Computed values

Q: What does r2SCAN give for La<sub>4</sub>FeIn in Immm?
A: The cell volume V is 728.6 Å³ and the number of atoms in the cell is 24.

Task: estimate the r2SCAN result for tetragonal BaNi2As2 in I4/mmm.
Answer: cell volume V 201.0 Å³ and number of atoms in the cell 10

Task: estimate the SevenNet-0 (machine-learned potential) result for CuCrO<sub>2</sub> in C2/m.
Answer: cell volume V 92.01 Å³ and number of atoms in the cell 8

Q: What does rev-vdW-DF2 give for LaTeCl in P4/nmm?
A: The cell volume V is 168.9 Å³ and the number of atoms in the cell is 6.

Task: estimate the PBE result for Cs2TiF6 in P-3m1.
Answer: cell volume V 179.7 Å³ and number of atoms in the cell 9

Task: estimate the r2SCAN+rVV10 result for Mo<sub>2</sub>Sb<sub>2</sub>O<sub>11</sub> in R-3m.
Answer: cell volume V (hexagonal axes, 45 atoms) 674.1 Å³

Task: estimate the HSE06 result for Ba2YAg5S6 in C2/m.
Answer: cell volume V 655.2 Å³, number of formula units Z 2 and volume per atom 23.40 Å³

Q: What does r2SCAN+rVV10 give for Nb4CoP in P4/mcc?
A: The cell volume V (12 atoms) is 186.0 Å³.